First-principles data

SrPuCl6 in R-3 by r2SCAN+U => magnetization 0.19 T
MnNiRb2Cl6 in R-3m by r2SCAN+U+rVV10 => magnetization 0.14 T
VNpLiO6 in P-1 by r2SCAN+U => magnetization 0.090 T
Na2MnNpCl8 in P2/m by r2SCAN+U => magnetization 0.29 T
ZrMnAl2 in Cmcm by DFT-r2SCAN => magnetization 0.49 T, P(E_F) -9 %
MnV2Ge in Ama2 by DFT-r2SCAN => magnetization 0.19 T, P(E_F) 20 %
CeAm2O6 in P-3m1 by DFT-r2SCAN => magnetization 0.99 T, P(E_F) 100 %
MnRh5In4 in P4/mmm by DFT-r2SCAN => magnetization 0.34 T, P(E_F) 10 %
Ca5Sr in Amm2 by DFT-r2SCAN => magnetization 0.005 T, P(E_F) -29 %
PuK4O5 in P-1 by DFT-r2SCAN => magnetization 0.13 T
Sr3GdRhO6 in R-3c by DFT-r2SCAN => magnetization 0.52 T
VMn5O12 in C2/m by r2SCAN+U+rVV10 => magnetization 0.98 T
CuPt5Ni6 in Immm by DFT-r2SCAN => magnetization 0.52 T, P(E_F) -67 %
Pd5Ni3 in P4/mmm by DFT-r2SCAN => magnetization 0.48 T
Sn2Yb2O7 in Fd-3m by DFT-r2SCAN => magnetization 0.17 T
MnV12Ge3 in Pmmm by DFT-r2SCAN => magnetization 0.055 T, P(E_F) -20 %
GaAg2Ba6 in Fmmm by r2SCAN+rVV10 => magnetization 0.001 T, P(E_F) 2 %
Fe5Ta4Hf in P4/mmm by DFT-r2SCAN => magnetization 0.33 T, P(E_F) 67 %
AlNi2O4 in Imma by r2SCAN+U => magnetization 0.17 T, P(E_F) -100 %
Ti3CuNa3S8 in R-3m by DFT-r2SCAN => magnetization 0.00 T, P(E_F) -90 %
AlFe4V3 in Pmmm by DFT-r2SCAN => magnetization 0.44 T, P(E_F) -19 %
NpPdCaO6 in P-31c by DFT-r2SCAN => magnetization 0.094 T
CrCoLi4O6 in C2 by r2SCAN+U => magnetization 0.36 T
Nb2TeSe3 in P-6m2 by r2SCAN+rVV10 => magnetization 0.14 T, P(E_F) -39 %